DFT results

r2SCAN+rVV10 with HSE06 band edges run on Pm-3m LaAlO3(110) on Cc Cu2GeSe3(010) finished: valence offset (film less substrate) = -3.83 eV, conduction offset (film less substrate) = 0.559 eV